First-principles data

Task: estimate the DFT-HSE06 result for HgScAu<sub>2</sub>Si<sub>2</sub> (P-6m2, no. 187).
Answer: computed electronic band gap 0.00 eV

Q: What does DFT-r2SCAN give for NaCa<sub>2</sub>N (R3m, no. 160)?
A: The formation energy per atom is -0.67 eV atom⁻¹.

Q: What does DFT-r2SCAN give for Ca<sub>2</sub>Ag<sub>2</sub>F<sub>7</sub> (C2/m, no. 12)?
A: The mean Bader charge on silver atoms is 1.03 e, the mean Bader charge on calcium atoms is 1.68 e and the mean Bader charge on fluorine atoms is -0.77 e.

Q: What does DFT-r2SCAN give for BaPtRhO<sub>6</sub> (P312, no. 149)?
A: The average QTAIM atomic volume of Ba is 26.0 Å3, the average QTAIM atomic volume of Pt is 12.2 Å3, the average QTAIM atomic volume of Rh is 10.3 Å3 and the average QTAIM atomic volume of O is 14.5 Å3.